At the DFT-PBEsol level, MgGeSbAs (I212121) shows a shear modulus (Hill average) of 20.54 GPa, a Young's modulus (Hill average) of 54.06 GPa, a Poisson's ratio (Hill average) of 0.316, a longitudinal speed of sound in a polycrystal of 4.157 km/s, a transverse speed of sound in a polycrystal of 2.157 km/s and an elastic Debye temperature of 237.8 K.
At the r2SCAN+rVV10 level, KNaI2 (#166) shows a mean Bader basin volume (K) of 22.3 Å³, a mean Bader basin volume (Na) of 10.5 Å³ and a mean Bader basin volume (I) of 58.8 Å³.
At the DFT-r2SCAN level, Ca4AuGa3 (#25) shows an elastic constant (C44) of 31.4 GPa, an elastic constant (C55) of 23.4 GPa and an elastic constant (C66) of 36.7 GPa.
At the DFT-r2SCAN level, Mg2PdSn2 (#141) shows a volume of 21.4 Å³/atom.